Simulation summary

Formula & Space group & Functional & Remark & Result \\
\hline
SrHf(BO$_3$)$_2$ & R-3 & r²SCAN+rVV10 & - & hole self-trapping energy 0.88 eV; depth of the self-trapped hole's level 2.26 eV \\
C$_5$H$_3$O$_4$ & P2$_1$/c & r²SCAN+rVV10 & no self-trapped carrier was found & hole self-trapping energy 0.00 eV \\
Ba2Be4Al2O9 & P-62c & r²SCAN & - & hole self-trapping energy 0.83 eV; depth of the self-trapped hole's level 2.24 eV \\
cesium hexafluoroantimonate & R-3 & r²SCAN & - & hole self-trapping energy 1.59 eV; depth of the self-trapped hole's level 4.31 eV \\